Simulation summary

## amorphous Si30N25O10H35 (at.%, density 2.206 g/cm³)
r2SCAN+rVV10 results
remark: a learned potential made the glass
calculated pressure: 2.5 GPa